Calculated properties

ZnIn2SnN4 in I-4 / HSE / unit cell volume (Z = 2) 231.2 Å³